DFT results

compound & space group & system & method & remark & result \\
\hline
monoclinic BaF$_{10}$Ti$_{2}$ & #15 & H at an interstitial site (H$_\text{i}$) & r2SCAN with HSE06 band edges & - & (+1/0) level relative to the valence band maximum 5.17 eV \\
amorphous Mg$_{14.29}$Al$_{28.57}$O$_{57.14}$ & - & C replacing O (CO), site-to-site average & HSE06 & this method failed its lab check; a learned potential made the glass & (0/-2) level relative to the valence band maximum 3.57 eV; (0/-2) level's depth below the conduction band minimum 1.61 eV \\
Cu2HgSnS4 & I-42m & Mg on Cu's site & HSE06 & further charges may be stable & (+1/0) level relative to the valence band maximum 0.69 eV; (+1/0) level's depth below the conduction band minimum 0.00 eV \\
Tm2Ti2O7 & Fd-3m & N on O's site, site 48f at 0.42 0.12 0.12 & HSE06 & 4f levels left out & (+3/+2) level relative to the valence band maximum 1.83 eV; (+3/+2) level's depth below the conduction band minimum 2.58 eV \\
kieserite (MgSO$_{4}$·H$_{2}$O) & - & Sm on the Mg site & HSE06 & 4f levels left out & (+1/-1) level relative to the valence band maximum 4.79 eV; (+1/-1) level's depth below the conduction band minimum 2.88 eV; (-1/-3) level relative to the valence band maximum 5.44 eV; (-1/-3) level's depth below the conduction band minimum 2.23 eV \\
tetragonal AgCd$_{2}$InSe$_{4}$ & #121 & Sm replacing Cd (SmCd) & r2SCAN+rVV10 with HSE06 band edges & 4f levels left out & (+1/0) level relative to the valence band maximum 1.18 eV; (+1/0) level's depth below the conduction band minimum 0.01 eV \\
rhombohedral O$_{11}$Ta$_{2}$W$_{2}$ & #166 & vacant O site (VO), Wyckoff site 18h, x = 0.16, y = 0.84, z = 0.08 & DD-RSH-CAM & further charges may be stable & (+2/+1) level relative to the valence band maximum 3.63 eV; (+2/+1) level's depth below the conduction band minimum 2.22 eV; (+1/0) level relative to the valence band maximum 4.36 eV; (+1/0) level's depth below the conduction band minimum 1.49 eV \\
hexagonal MoS$_{4}$W & #187 & S on the Mo site (SMo) & HSE06 & further charges may be stable & (0/-1) level relative to the valence band maximum 0.76 eV; (0/-1) level's depth below the conduction band minimum 0.61 eV \\
tetragonal BiCa$_{2}$NSr & #123 & vacant Ca site (VCa) & r2SCAN+rVV10 with HSE06 band edges & - & (0/-1) level relative to the valence band maximum 0.00 eV; (0/-1) level's depth below the conduction band minimum 0.83 eV; (-1/-2) level relative to the valence band maximum 0.02 eV; (-1/-2) level's depth below the conduction band minimum 0.81 eV \\
delafossite AlCuO$_{2}$ & #166 & Mn replacing Cu (MnCu) & r2SCAN with HSE06 band edges & - & (+1/0) level relative to the valence band maximum 1.99 eV; (+1/0) level's depth below the conduction band minimum 1.49 eV; (0/-1) level relative to the valence band maximum 3.23 eV; (0/-1) level's depth below the conduction band minimum 0.25 eV \\
rhombohedral AlPSeZn & #160 & vacant P site (VP) & r2SCAN with HSE06 band edges & further charges may be stable & (-1/-2) level relative to the valence band maximum 2.06 eV; (-1/-2) level's depth below the conduction band minimum 0.85 eV; (-2/-3) level relative to the valence band maximum 2.76 eV; (-2/-3) level's depth below the conduction band minimum 0.15 eV \\
orthorhombic Ba$_{2}$Bi$_{2}$O$_{7}$ & #74 & vacant Ba site (VBa), on the 4c site with fractional coordinates (0.25, 0.25, 0.25) & r2SCAN with HSE06 band edges & - & (+2/+1) level relative to the valence band maximum 1.16 eV; (+2/+1) level's depth below the conduction band minimum 0.28 eV \\